{"formula": "Au2GaZn", "sg": "#15", "xc": "r2SCAN", "principal EFG component Vzz at the Zn site [×10²¹ V/m²]": 4.06, "EFG asymmetry (Zn)": 0.24, "size of the Zn NMR quadrupolar coupling CQ [MHz]": 12.0, "highest pure quadrupole resonance frequency of zinc [MHz]": 3.55, "principal EFG component Vzz at the Ga site [×10²¹ V/m²]": 5.02, "EFG asymmetry (Ga)": 0.11}
{"formula": "NiO9Rh2Sr3", "sg": "#164", "xc": "r2SCAN+U", "principal EFG component Vzz at the Ni site [×10²¹ V/m²]": -0.08, "EFG asymmetry (Ni)": 0.00, "size of the Ni NMR quadrupolar coupling CQ [MHz]": 0.308, "highest pure quadrupole resonance frequency of nickel [MHz]": 0.154, "principal EFG component Vzz at the Rh site [×10²¹ V/m²]": -1.13, "EFG asymmetry (Rh)": 0.00}
{"formula": "PtSiSb", "sg": "P21/c", "xc": "r2SCAN", "principal EFG component Vzz at the Si site [×10²¹ V/m²]": -4.91, "EFG asymmetry (Si)": 0.82, "principal EFG component Vzz at the Sb site [×10²¹ V/m²]": -11.3, "EFG asymmetry (Sb)": 0.93, "size of the Sb NMR quadrupolar coupling CQ [MHz]": 148, "highest pure quadrupole resonance frequency of antimony [MHz]": 39.6}
{"formula": "BaAsTeO6", "sg": "P312", "xc": "r2SCAN", "principal EFG component Vzz at the Ba site [×10²¹ V/m²]": -12.8, "EFG asymmetry (Ba)": 0.00, "size of the Ba NMR quadrupolar coupling CQ [MHz]": 72.8, "highest pure quadrupole resonance frequency of barium [MHz]": 36.4, "principal EFG component Vzz at the As site [×10²¹ V/m²]": 0.44, "EFG asymmetry (As)": 0.00}
{"formula": "Sc3Se3S", "sg": "I4132", "xc": "r2SCAN", "principal EFG component Vzz at the Sc site [×10²¹ V/m²]": -2.95, "EFG asymmetry (Sc)": 0.09, "size of the Sc NMR quadrupolar coupling CQ [MHz]": 15.7, "highest pure quadrupole resonance frequency of scandium [MHz]": 3.36, "principal EFG component Vzz at the Se site [×10²¹ V/m²]": 3.11, "EFG asymmetry (Se)": 0.57}
{"formula": "Ge4Hf2Ti3", "sg": "#14", "xc": "r2SCAN", "principal EFG component Vzz at the Hf site [×10²¹ V/m²]": 7.36, "EFG asymmetry (Hf)": 0.28, "size of the Hf NMR quadrupolar coupling CQ [MHz]": 600, "highest pure quadrupole resonance frequency of hafnium [MHz]": 127}
{"formula": "Pd8Au2Sn", "sg": "C2/m", "xc": "r2SCAN", "principal EFG component Vzz at the Sn site [×10²¹ V/m²]": 2.85, "EFG asymmetry (Sn)": 0.38}
{"formula": "IrMnPtTa", "sg": "#47", "xc": "r2SCAN", "principal EFG component Vzz at the Mn site [×10²¹ V/m²]": -1.54, "EFG asymmetry (Mn)": 0.98}